Simulation summary

In$_3$CdGeN$_5$ (space group P2$_1$) / DFT-HSE06 / computed least direct gap 1.19 eV / computed band gap with spin-orbit coupling 1.19 eV
C$_{12}$H$_{18}$Mn$_3$N$_4$O$_{18}$ (space group P$\bar{1}$) / r2SCAN+U+rVV10 / magnetisation 0.12 T
ReBa$_3$N$_4$ (space group Pmn2$_1$) / DFT-r2SCAN / density 6.00 g/cm³ / energy above competing phases 100 meV/atom / cohesive energy 4.97 eV/atom / states at Fermi level 0.10 per eV per atom
BeZnSe$_2$ (space group Pmc2$_1$) / DFT-r2SCAN / electronic permittivity 5.94 / ionic permittivity 2.55 / refractive index 2.44 / birefringence 0.040 / reflectance below the gap 0.175 / electronic polarisability 11.8 Å³ per formula unit
BiMgNa (space group R$\bar{3}$m) / PET-MAD-S 1.6 (machine-learned potential) / lowest optical phonon at the zone centre (negative if imaginary) 41.18 cm⁻¹ / mean lattice thermal conductivity at 300 K 3.418 W/(m K) / lattice thermal conductivity across the c axis at 300 K 4.134 W/(m K) / lattice thermal conductivity along the c axis at 300 K 1.987 W/(m K) / mean lattice thermal conductivity at 300 K with a single isotope of each element 3.431 W/(m K)
wurtzite CdSe, +6.75% shear strain between [0001] and [11-20] / DD-r2SCANH / computed band gap 1.80 eV [observed: unstrained CdSe (hexagonal, P63mc): band gap 1.74 eV]
PbCo$_2$As$_2$O$_8$ (space group R$\bar{3}$) / r2SCAN+U shifted to the HSE06 gap / refractive index at long wavelengths 2.02 / electronic permittivity 4.07 / refractive index at 589 nm 2.07 / birefringence at long wavelengths 0.029 / birefringence at 589 nm 0.034 / Abbe number 28
Mn(OH)Cl (space group Pnma) / r2SCAN+U+rVV10 shifted to the HSE06 gap / refractive index at long wavelengths 1.77 / electronic permittivity 3.14 / refractive index at 589 nm 1.80 / birefringence at long wavelengths 0.020 / birefringence at 589 nm 0.024 / Abbe number 44